* ZrO₂ (001) (P4₂/nmc) on a BaSiF₆ (101̄0) (R3̄m) substrate: r2SCAN+rVV10 work of separation 0.459 J/m², shortest distance across 2.21 Å, interface dipole 0.680 eV
* ZnCl₂ (110) (Pna2₁) on a ZnSiN₂ (100) (Pna2₁) substrate: r2SCAN+rVV10 work of separation 1.08 J/m², shortest distance across 1.91 Å, interface dipole 0.673 eV
* TiN (100) (Fm3̄m) on a WP₂ (111) (Cmc2₁) substrate, coincidence cell 3: r2SCAN+rVV10 work of separation 1.69 J/m², shortest distance across 1.79 Å, contact potential -1.83 eV
* Ta₂B (101) (I4/mcm) on a ScAlO₃ (110) (Pnma) substrate: r2SCAN+rVV10 (remark: this method failed a lab check: work of separation) work of separation 2.39 J/m²
* Pm-3m Ti3AlC(100) on Fm-3m Co2MnSn(100): r2SCAN+rVV10 work of separation 5.98 J/m², shortest distance across 2.46 Å, contact potential -0.585 eV
* F-43m ZnS(110) on Pmmm KAuO2(011): r2SCAN+rVV10 work of separation 0.42 J/m², shortest distance across 2.04 Å, interface dipole 0.93 eV
* Ni (100) (Fm3̄m) on a Pd₄Se (100) (P4̄2₁c) substrate: r2SCAN+rVV10 work of separation 4.04 J/m², shortest distance across 2.47 Å, contact potential 0.198 eV
* NaTmS₂ (101̄4) (R3̄m) on a BaMg₂Sb₂ (0001) (P3̄m1) substrate: r2SCAN+rVV10 work of separation 0.79 J/m², shortest distance across 2.54 Å, interface dipole -0.62 eV
* MgCu₂ (110) (Fd3̄m) on a SrCN₂ (011̄2) (R3̄m) substrate: r2SCAN+rVV10 (remark: this method failed a lab check: work of separation) work of separation 0.98 J/m²
* CuSe₂ (010) (Pnnm) on a Ti₂InN (0001) (P6₃/mmc) substrate: r2SCAN+rVV10 work of separation 4.11 J/m², shortest distance across 2.44 Å, contact potential 0.41 eV
* Fe (100) (Im3̄m) on a Ba₂MgWO₆ (100) (Fm3̄m) substrate: r2SCAN+rVV10 (remark: this method failed a lab check: work of separation) work of separation 2.86 J/m²
* W (110) (Im3̄m) on a PrCd (110) (Pm3̄m) substrate: r2SCAN+rVV10 work of separation 3.00 J/m², shortest distance across 2.84 Å, contact potential 1.47 eV
* Fm-3m CaSe(100) on Fm-3m Na2O(110): r2SCAN+rVV10 work of separation 0.695 J/m², shortest distance across 2.26 Å, interface dipole 1.42 eV
* P21/c La2SiO5(100) on Pbcn BiVO4(010): r2SCAN+rVV10 work of separation 0.961 J/m², shortest distance across 2.22 Å, interface dipole -1.74 eV
* Ba₂TiO₄ (101̄) (P2₁/c) on a ZrS₃ (001) (P2₁/m) substrate: r2SCAN+rVV10 work of separation 0.36 J/m², shortest distance across 3.02 Å, interface dipole -0.36 eV
* Ba₂ZnN₂ (101) (I4/mmm) on a Gd₃BiO₃ (001) (C2/m) substrate: r2SCAN+rVV10 work of separation 1.67 J/m², shortest distance across 2.22 Å, interface dipole -1.90 eV
* I4/m Ga2Te5(121) on C2/m GaTe(20-1): r2SCAN+rVV10 work of separation 0.22 J/m², shortest distance across 3.72 Å, interface dipole 0.17 eV
* I4/mmm In(001) on Pbca HfO2(010): r2SCAN+rVV10 (remark: this method failed a lab check: work of separation) work of separation 0.76 J/m²
* PbWO₄ (101) (scheelite structure) covered by Sn (100): r2SCAN+rVV10 (remark: this method failed a lab check: a work of adhesion's change between two substrates) work of separation 0.390 J/m², work of adhesion (at most twice the metal's surface energy) 0.393 J/m², contact angle 110 degrees
* PdSe₂ (001) (Pbca) on a ZrSe₃ (101) (P2₁/m) substrate: r2SCAN+rVV10 work of separation 0.27 J/m², shortest distance across 3.18 Å, interface dipole -0.06 eV
* TlAlF₄ (001) (P4/mmm) on a MgTi₂O₅ (110) (Cmcm) substrate: r2SCAN+rVV10 work of separation 0.353 J/m², shortest distance across 2.45 Å, interface dipole -0.490 eV
* Fm-3m CaF2(111) on R-3 SbI3(0001): r2SCAN+rVV10 work of separation 0.207 J/m², shortest distance across 3.21 Å, interface dipole 0.0752 eV
* BeTe (110) (F4̄3m) on a BaO (100) (Fm3̄m) substrate: r2SCAN+rVV10 work of separation 0.249 J/m², shortest distance across 3.70 Å, interface dipole 0.339 eV
* ZnSnP₂ (110) (I4̄2d) on a CuInSe₂ (110) (I4̄2d) substrate: r2SCAN+rVV10 work of separation 1.49 J/m², shortest distance across 2.22 Å, interface dipole 0.03 eV